Task: estimate the BEEF-vdW result for MgAgAs-type LuAuSn.
Answer: magnetic moment 0.00 μB/formula unit

Task: estimate the DFT-PBEsol result for the gold manganese oxide AuMnO2 (space group C2/m) (remark: not the ground state).
Answer: magnetic moment 3.96 μB/formula unit

Q: What does DFT (r2SCAN) give for SiONH (space group Pna2_1)?
A: The magnetic moment is 0.00 μB/formula unit.

Task: estimate the r2SCAN+rVV10 result for Pd2SiSe4 (space group I4_1/amd).
Answer: magnetic moment 0.00 μB/formula unit

Task: estimate the r2SCAN+rVV10 result for the lithium gadolinium chloride LiGdCl4 (space group I4_1/a) (remark: the magnetic order is undecided).
Answer: magnetic moment 7.00 μB/formula unit

Task: estimate the PBEsol+SOC result for the potassium ruthenium oxide KRuO3 (space group P2_1/m) (remark: another spin order may be lower).
Answer: magnetic moment 0.96 μB/formula unit

Q: What does DFT (r2SCAN) give for Ba2Al9 intermetallic (space group Cmcm)?
A: The magnetic moment is 0.00 μB/formula unit.

Task: estimate the DFT-PBE result for K2ReCl3Br3 (space group R3m) (remark: another spin order may be lower).
Answer: magnetic moment 3.00 μB/formula unit

Q: What does DFT (r2SCAN) give for VNi2Ir (space group P4/mmm) (remark: the magnetic order is undecided)?
A: The magnetic moment is 0.00 μB/formula unit.

Task: estimate the MS2 result for the sodium manganese hydride NaMnH3 (space group Pm-3m) (remark: not the ground state).
Answer: magnetic moment 0.00 μB/formula unit

Q: What does PBE0 give for Li2CO3 (space group Cmc21)?
A: The magnetic moment is 0.00 μB/formula unit.

Task: estimate the hybrid DFT (HSE06) result for magnesioferrite (MgFe2O4) (remark: not the ground state).
Answer: magnetic moment 10.00 μB/formula unit